First-principles data

With DFT-r2SCAN, we obtain for MgB₂Se₃S [Cm, #8] a unit cell volume (Z = 2) of 278.0 Å³ and a volume per atom of 19.86 Å³.
With DFT-r2SCAN, we obtain for Y2Ni2Au [Cmmm] a unit cell volume of 190.3 Å³ and a number of formula units Z of 2.
With HSE06+D3(BJ), we obtain for C2H6S2 [P212121] a cell volume of 451.9 Å³ and a number of formula units Z of 4.
With DFT-r2SCAN, we obtain for CdZnSbAs [P2₁/c, #14] a volume of the unit cell (16 atoms) of 386.4 Å³.
Calculations on HfO2 [P21212] with PET-MAD-S 1.6 (machine-learned potential) yield a conventional cell volume (Z = 4) of 130.3 Å³.
Calculations on ZrTi₅AlAs₂ [Amm2, #38] with DFT-PBEsol yield a cell volume V (18 atoms) of 300.4 Å³.
With DFT-r2SCAN, we obtain for Sc2SSe2 [C2/m] a conventional cell volume (20 atoms) of 462.8 Å³.
Calculations on Pd₇AgCuSn₃ [Imm2, #44] with MACE-MPA-0 (machine-learned potential) yield a volume of the unit cell (Z = 2) of 396.5 Å³ and a volume per atom of 16.52 Å³.